[r²SCAN+rVV10] C16H10N4O4PbS2 (P2/c): ΔEf = -0.26 eV per atom
[HSE06] HfZrO4 (Pc), Ga_Hf-Si_Hf complex, alloy with ordered site occupancy: metastable double acceptor level (-1/-2) above Ev = 5.30 eV, metastable double acceptor level (-1/-2) below Ec = 0.28 eV
[r2SCAN] La2NH3 (C2/m): distance to the convex hull = 0.0 meV/atom, cohesive energy (E_coh) = 4.28 eV per atom, density = 5.03 g/cm³
[PBEsol] Zr2InAl (Cmmm): density = 6.703 g/cm³, average nearest-neighbor distance = 3.046 Å, a-axis length = 6.104 Å, cell parameter along the b axis = 8.570 Å, length of lattice vector c = 3.071 Å, average distance from the In site to its 12 nearest neighbors = 3.051 Å
[r²SCAN+rVV10] CsErGeSe3 (P2_1/m): 5p-projected electron count per Cs site in the occupied bands = 6.0, barycentre of the filled part of the Cs 5p band referenced to the valence band edge Ev = -8.63 eV, 5d-projected electron count per Er site in the occupied bands = 1.8, 4s-projected electron count per Ge site in the occupied bands = 1.7, barycentre of the filled part of the Ge 4s band referenced to the valence band edge Ev = -7.24 eV, 4p-projected electron count per Ge site in the occupied bands = 2.2
[LAK] Zr4Ga2CN (P-3m1) (remark: doubtful: the average over energy may be far from the value at the Fermi level itself, and can even change the other way): N(E) within ~0.2 eV of EF = 0.334 states/eV per atom
[Boltzmann equation in PET-MAD, on a structure that the potential relaxed and DFT didn't] Hf2ON2 (P-3c1), temperature: 300: mean lattice thermal conductivity κL at 300 K (BTE, machine learning potential) = 10.48 W/m-K, direction-averaged LTC in the isotopically pure limit at 300 K (MLP-based phonon BTE) = 10.78 W/m-K, average phonon linewidth-to-frequency ratio at 300 K from the Boltzmann transport equation with a machine-learned interatomic potential = 1.57 %, relative weight of the Wigner coherence term in κ_lat at 300 K (BTE with an ML interatomic potential) = 5.26 %, proportion of heat-carrying phonon scattering due to 4-phonon interactions at 300 K (Peierls-Boltzmann equation, machine-learning force field) = 4.5 %, mean free path above which phonons carry half of the heat at 300 K (Boltzmann transport, machine-learned potential) = 86.8 nm
[r2SCAN] MgZr2Ru5Si2 (P4/mbm): interband imaginary permittivity ε″ at 3 eV = 19, interband imaginary permittivity ε″ at 5 eV = 10
[r2SCAN] Zr4AuC2P (P-6m2): interband imaginary permittivity ε″ at 0.5 eV = 38, interband imaginary permittivity ε″ at 0.75 eV = 39, interband imaginary permittivity ε″ at 1 eV = 53, interband imaginary permittivity ε″ at 1.25 eV = 38, interband imaginary permittivity ε″ at 1.5 eV = 17, interband imaginary permittivity ε″ at 2 eV = 6.8
[r²SCAN+U] Ba2Mn2O5 (Pbam): ΔE to next VB (same spin) = 0.00 eV
[PBEsol+DMFT] CoMnO3 (R3), using the CoNbO3 cell parameters: long-time d-shell moment in the paramagnet (maximum over sites) = 3.047 μB, maximum instantaneous local moment of a d shell = 3.214 μB
[r2SCAN] δ-U2Ti: interband imaginary permittivity ε″ at 0.5 eV = 138, interband imaginary permittivity ε″ at 0.75 eV = 111, interband imaginary permittivity ε″ at 1 eV = 77, interband imaginary permittivity ε″ at 1.25 eV = 63, interband imaginary permittivity ε″ at 1.5 eV = 61, interband imaginary permittivity ε″ at 2 eV = 43
[HSE06+D3] C2BrNO (P-1), P = 4.5 GPa: calculated direct gap Eg,dir = 3.679 eV
[r2SCAN] Pd2Pt3Ge2 (C2/m): reflectivity for light of wavelength 450 nm = 46 %, reflectivity for light of wavelength 550 nm = 50 %, reflectivity for light of wavelength 633 nm = 53 %, reflectivity for light of wavelength 650 nm = 54 %
[r2SCAN] Nd2Cu(SO4)2(TeO3)2 (P-1), evaluated at temperature T = 600 K: phonon frequency below which 50% of the heat is carried for a grain size of 100 nm = 46 cm⁻¹, phonon frequency below which 90% of the heat is carried for a grain size of 100 nm = 418 cm⁻¹
[the study of adsorption in HSE06 (starting from r²SCAN's structures)] MgPd5Te (P4/mmm), (001) surface: HSE06 ΔE_ads(C) = 1.805 eV, adsorption energy E_ads of CH3 calculated with the HSE06 hybrid functional = 1.22 eV, HSE06 adsorption energy difference E_ads(C) − E_ads(CH3) = 0.59 eV
[r²SCAN's bands fitted to HSE06's (with spin-orbit coupling)] LiGe3SbTe5 (R3m), temperature: 600, bands: hse06, carriers: holes, doping: 19: electronic band gap used (HSE06 hybrid functional, spin-orbit effects included) = 0.42 eV
[r²SCAN+rVV10] Y3GaO6 (Cmc2_1), along: 0 1 0: ideal tensile strength = 16.5 GPa, critical tensile strain εc at peak stress = 16 %
[r2SCAN] Ti5Si4 (Pnma): average QTAIM charge of Ti = 1.23 e, average QTAIM charge of Si = -1.54 e
[r²SCAN+rVV10] K6OBr2Cl2 (C2/m): distance to the convex hull = 42 meV/atom, cohesive energy (E_coh) = 3.11 eV per atom, density = 2.21 g/cm³
[r²SCAN+U] K2Co3V2O8(OH)2 (C2/m), evaluated at temperature T = 300 K: 3rd-order/2nd-order force ratio in percent for thermal displacements with classical statistics = 17, percentage contribution of four-phonon processes to the scattering of heat-carrying phonons = 13, Wigner coherence term as a percentage of total κL = 11
[r²SCAN+U] MnCrTeO6 (C2/c): average spin moment ms per Mn site including the moments it induces = 4 μB, average spin moment ms per Cr site including the moments it induces = 3 μB
[r²SCAN+rVV10] RbIrH2Cl8 (P-1): 4p-projected electron count per Rb site in the occupied bands = 6.0, barycentre of the filled part of the Rb 4p band referenced to the valence band edge Ev = -9.15 eV, 5d-projected electron count per Ir site in the occupied bands = 6.9, barycentre of the filled part of the Ir 5d band referenced to the valence band edge Ev = -3.84 eV, 1s-projected electron count per H site in the occupied bands = 0.4, barycentre of the filled part of the H 1s band referenced to the valence band edge Ev = -5.64 eV
[HSE06 with spin–orbit coupling] HgAs2O6 (P-31m), holes: peak thermoelectric power factor per relaxation time at 300 K = 60 ×10¹⁰ W/(m K² s), peak thermoelectric power factor per relaxation time at 600 K = 100 ×10¹⁰ W/(m K² s), peak thermoelectric power factor per relaxation time at 900 K = 130 ×10¹⁰ W/(m K² s)